Calculated properties

We ran r2SCAN on AlN (space group F-43m) (at 12 GPa) (remark: doubtful) and found that its harmonic mean of the directional hole effective masses is 0.712 m_0. When sodium hexachloropalladate(IV) (Na2PdCl6) (space group R-3, rhombohedral) is calculated with r2SCAN+D3(BJ) (remark: doubtful), the harmonic mean of the directional hole effective masses is 1.414 m_0. When the lithium silver selenide LiAgSe (space group Cmme, orthorhombic) is calculated with r2SCAN, the harmonic mean of the directional hole effective masses is 0.492 m_0. When chalcopyrite magnesium silicon arsenide is calculated with r2SCAN+D4, the harmonic mean of the directional hole effective masses is 0.268 m_0. When Sr2ZrHfO6 (space group Fm-3m) is calculated with HISS (remark: doubtful), the harmonic mean of the directional hole effective masses is 1.196 m_0. We ran r2SCAN on Ag4TiTe4 (space group I-42m) and found that its harmonic mean of the directional hole effective masses is 0.799 m_0. We ran LDA on the lithium silver gallium telluride LiAgGa2Te4 (space group I-4, tetragonal) and found that its harmonic mean of the directional hole effective masses is 0.254 m_0 and its alloy formation enthalpy from the I-42d parent compounds LiGaTe2 and AgGaTe2 is -0.937 meV/atom. When K4IClBr2 (space group I-4, tetragonal) is calculated with PBEsol (remark: doubtful), the harmonic mean of the directional hole effective masses is 8.156 m_0.